Simulation summary

wurtzite BeO was studied in DFT (LDA), where its unit cell volume (Z = 2) equals 26.71 Å³ and its volume per atom equals 6.678 Å³.
Within r2SCAN+SOC, tetragonal Ba-Sr-Ga-Al compound BaSrGa2Al2 (P4mm, #99) is found to have a unit cell volume of 158.7 Å³, a number of atoms in the cell of 6 and a volume per atom of 26.45 Å³.
hexagonal BiTeCl (P6_3mc, #186) was studied in DFT-r2SCAN, where its unit cell volume (6 atoms) equals 208.4 Å³ and its volume per atom equals 34.74 Å³.
Within DFT-r2SCAN, Ca2(Se2O5)(SeO3) (P-1) is found to have a unit-cell volume of 391.3 Å³ and a number of formula units Z of 2.
rhombohedral Zr-Ti-Pb compound ZrTi6Pb4 (R-3m, #166) was studied in DFT-r2SCAN, where its volume of the conventional unit cell (hexagonal axes) equals 671.2 Å³ and its number of atoms in the cell equals 33.
Within DFT-PBE, TeSe (C2) is found to have a volume of the unit cell (Z = 6) of 376.3 Å³ and a volume per atom of 31.36 Å³.
monoclinic Be2Zn2Se3S (Cm, #8) was studied in DFT-PBEsol, where its unit cell volume (16 atoms) equals 299.0 Å³.
orthorhombic cadmium cobalt gallium oxide (CdCoGaO4) (Pnma, #62) was studied in PBE+U, where its unit cell volume (Z = 4) equals 285.6 Å³.
Within rev-vdW-DF2, trigonal AlHBrI (P-3m1, #164) is found to have a unit cell volume of 160.9 Å³ and a number of formula units Z of 2.
Within r2SCAN+U, orthorhombic sodium iron fluoride (Na5FeF8) (Cmmm, #65) is found to have a volume of the conventional unit cell (Z = 2) of 392.6 Å³ and a volume per atom of 14.02 Å³.
Within SevenNet-l3i5 (machine-learned potential), rhombohedral lanthanum copper sulfide (LaCuS2) (R-3m, #166) is found to have a cell volume V (hexagonal axes, 12 atoms) of 355.3 Å³.
gray tin (Sn) was studied in GFN1-xTB (tight binding), where its cell volume (8 atoms) equals 275.4 Å³.